We ran DFT (r2SCAN) on Cu2MgGeSe4 in I-42m and found that its compressive thermal stress along a per unit temperature rise in a fixed cell at room temperature is 1.7 MPa/K, its thermal pressure coefficient along the b axis at room temperature is 1.7 MPa/K and its compressive thermal stress along c per unit temperature rise in a fixed cell at room temperature is 1.7 MPa/K.